compound, symmetry, theory, cell volume V [Å³], number of formula units Z
tin lead oxide SnPbO3, "Amm2, No. 38", PBEsol, 138.0, 2